Simulation summary

| Crystal | Symmetry | Theory | Imaginary part of the interband dielectric function at 0.5 eV | Imaginary part of the interband dielectric function at 0.75 eV | Imaginary part of the interband dielectric function at 1 eV | Imaginary part of the interband dielectric function at 1.25 eV | Imaginary part of the interband dielectric function at 1.5 eV | Imaginary part of the interband dielectric function at 2 eV |
|---|---|---|---|---|---|---|---|---|
| Ca3PtIn3Si2 | P-62m | DFT (r2SCAN) | 4.1 | 12 | 14 | 22 | 33 | 24 |